First-principles data

According to DFT-HSE06, orthorhombic W2IrNi in Pmm2 has a unit cell volume of 55.85 Å³ and a number of formula units Z of 1.
According to DFT (LDA), hexagonal ZrN (zirconium mononitride) in P63/mmc has a cell volume V (Z = 2) of 46.19 Å³.
At the HSE06+D3(BJ) level, monoclinic C14H10N2 in P21/c shows a conventional cell volume (Z = 2) of 475.7 Å³.
According to DFT-PBEsol, tetragonal RuRh2In3 in P4/mmm has a unit cell volume (6 atoms) of 97.06 Å³.
At the MEAM (force field) level, tetragonal Mn2CoNi in P4/mmm (remark: doubtful: it relaxed to a cell whose proportions differ from the given one's by over 8%) shows a conventional cell volume of 45.93 Å³ and a number of formula units Z of 1.
According to DFT-PBE, trigonal LaMgIO6 in P-31c has a cell volume V (18 atoms) of 250.7 Å³ and a volume per atom of 13.93 Å³.
At the MACE-MPA-0 (machine-learned potential) level, cubic LiIr2 in Fd-3m shows a conventional cell volume (Z = 8) of 383.5 Å³.
At the DFT-r2SCAN level, TiZr in I4/mmm shows a cell volume of 321.2 Å³ and a number of formula units Z of 8.
At the rev-vdW-DF2 level, hexagonal Ta3AlC2 in P63/mmc shows a volume of the conventional unit cell of 158.6 Å³ and a number of formula units Z of 2.
At the vdW-DF3-opt1 level, Zr12ON3 in P312 shows a volume of the unit cell (16 atoms) of 285.1 Å³.
According to DFT-PBE, orthorhombic FeZn3C4 in Immm has a unit cell volume (16 atoms) of 163.7 Å³.
According to PET-OMat-S (machine-learned potential), cubic GePb7 in P-43m has a unit cell volume of 325.7 Å³ and a number of formula units Z of 1.
According to DFT-r2SCAN, Sn2AlNbO6 in Pmm2 has a unit cell volume of 127.3 Å³, a number of formula units Z of 1 and a volume per atom of 12.73 Å³.
At the DFT-r2SCAN level, orthorhombic CoB (cobalt monoboride) in Cmcm shows a unit cell volume (8 atoms) of 61.04 Å³.
According to DFT-r2SCAN, triclinic Na8Sr3MgNi4F24 in P1 has a unit cell volume of 503.2 Å³, a number of formula units Z of 1 and a volume per atom of 12.58 Å³.
According to DFT-r2SCAN, tetragonal Ba2RhIr3Sn4 in P-4m2 has a unit cell volume (Z = 1) of 233.1 Å³.